crystal  symmetry  functional  unit-cell volume [Å³]  number of atoms in the cell
CdZn5S5O  P3m1  LDA  217.1  12